First-principles data

compound	symmetry	system	functional	remark	result
perovskite GdGaO3(001)/orthorhombic GeSe(001) interface	-	-	r2SCAN+rVV10 with HSE06 band edges	4f levels left out	valence-band offset (GdGaO3 minus GeSe) -2.62 eV; conduction-band offset (GdGaO3 minus GeSe) 1.87 eV
FeSbS	P21/c	Fe vacancy	r2SCAN with HSE06 band edges	further charges may be stable	zero-phonon line for hole capture in charge state 0 0.73 eV; E_rel (h⁺ capture at q = 0) 0.11 eV; average phonon energy ⟨ħω⟩ for hole trapping at a defect of charge 0 25 meV; lower-bound Huang-Rhys factor for capture of a hole by the defect with charge 0 4.3; classical hole capture barrier (q = 0) 0.87 eV; PL peak position for radiative hole capture by the 0 charge state 0.62 eV
Bi4MgS7	Cm	-	r2SCAN+rVV10	-	V/N 24.6 Å³/atom
Ag3ZrTe4	P-43m, No. 215	-	r2SCAN+rVV10	-	R at λ = 450 nm 35 %; R at λ = 550 nm 26 %; R at λ = 633 nm 20 %; R at λ = 650 nm 19 %
C13H5F5O2	P2_1, No. 4	-	r2SCAN+rVV10 shifted to the HSE06 gap	-	n∞ 1.94; clamped-ion dielectric permittivity ε(∞) 3.77; RI at 589 nm 2.19; long-wavelength refractive-index anisotropy 0.053; Δn at 589 nm 0.291; Abbe value 2.9
SrHfV2O8	C2/m, No. 12	+0.75% uniaxial strain along [001]	r2SCAN meta-GGA	-	largest O–ligand distance in the first coordination shell 1.752 Å; average transverse strain -0.215 %
Ni4Pd2Pt3	C2/m, No. 12	-	r2SCAN meta-GGA	-	density of states at the Fermi energy including spin-orbit interaction 1.15 per eV per atom
Mg3Co2Ga7	C2/c	-	r2SCAN meta-GGA	-	r²SCAN adhesion energy per unit area on magnesium (0001) 1.44 J m⁻²